Calculated properties

According to DFT (PBEsol), ZrAl₂SrO₆ (space group P4/mmm) has a volume of the conventional unit cell of 100.4 Å³, a number of formula units Z of 1 and a volume per atom of 10.04 Å³. At the DFT (r2SCAN) level, Y2Pd4Ga3Al (space group P-4m2) shows a volume of the unit cell (10 atoms) of 182.3 Å³. At the GFN1-xTB (tight binding) level, fcc Rh shows a unit-cell volume of 56.87 Å³ and a number of atoms in the cell of 4. According to MACE-MPA-0 (machine-learned potential), PtFe₃Zr₈ (space group C222) has a volume of the conventional unit cell (24 atoms) of 462.2 Å³. According to DFT (r2SCAN), Rh₂NiCr (space group I4/mmm) has a cell volume V (Z = 2) of 102.7 Å³. According to DFT (r2SCAN), Heusler SnPd₂Sc (space group Fm3̄m) has a unit-cell volume (Z = 4) of 279.7 Å³ and a volume per atom of 17.48 Å³. According to DFT (LDA), rocksalt MgO has a unit cell volume of 72.19 Å³ and a number of formula units Z of 4. At the optB88-vdW level, In₂Ca (space group P6₃/mmc) shows a cell volume V (Z = 2) of 166.6 Å³. At the DFT (PBEsol) level, Ca2Pb3As3O12Br (space group P63/m) shows a volume of the unit cell of 649.9 Å³ and a number of atoms in the cell of 42. At the DFT (PBEsol) level, Hg₃CdY₄ (space group Im3̄m) shows a volume of the unit cell of 395.6 Å³ and a number of formula units Z of 2. According to r2SCAN+U, VLiSiO₄ (space group Cmcm) has a unit cell volume of 272.2 Å³, a number of formula units Z of 4 and a volume per atom of 9.720 Å³. At the PBE+D3 level, brown phase CuNd₂BaO₅ shows a conventional cell volume of 262.6 Å³, a number of atoms in the cell of 18 and a volume per atom of 14.59 Å³. At the HSE03+SOC level, Cd₂Mg₄STe₅ (space group P3m1) shows a unit cell volume (Z = 1) of 305.2 Å³. At the CHGNet 0.3.0 (machine-learned potential) level, PtFeCaSr₃O₈ (space group Amm2) shows a cell volume V (28 atoms) of 388.3 Å³. At the r2SCAN+rVV10 level, BiSbTe₃ (space group P2₁/m) shows a volume of the conventional unit cell (10 atoms) of 342.1 Å³. At the DFT (r2SCAN) level, CdNi₄Er (space group F4̄3m) shows a unit cell volume (Z = 4) of 332.4 Å³. At the DFT (r2SCAN) level, Al₃CuSc₂ (space group Cm) shows a conventional cell volume of 211.4 Å³ and a number of atoms in the cell of 12. According to AM05, cementite (Fe3C) (space group Pnma) has a unit-cell volume of 143.2 Å³, a number of atoms in the cell of 16 and a volume per atom of 8.950 Å³. At the DFT (r2SCAN) level, Au₇Cu₅Y (space group Imm2) shows a volume of the unit cell of 419.4 Å³ and a number of formula units Z of 2. According to hybrid DFT (HSE06), CdSc2O (space group R-3m) has a unit cell volume (hexagonal axes) of 199.9 Å³, a number of formula units Z of 3 and a volume per atom of 16.66 Å³. According to r2SCAN+U, NiSr₄O₅ (space group C2/m) has a unit cell volume (Z = 4) of 614.4 Å³. According to PET-OMat-S (machine-learned potential), NaIO₃ (space group P6₃) has a volume of the unit cell of 177.0 Å³ and a number of formula units Z of 2. According to DFT (PBE), Pb₃Al (space group Pm3̄m) has a unit cell volume of 116.4 Å³ and a number of formula units Z of 1. According to DFT (r2SCAN), Ta2SiGe3 (space group C2) has a unit cell volume of 189.7 Å³ and a number of formula units Z of 2.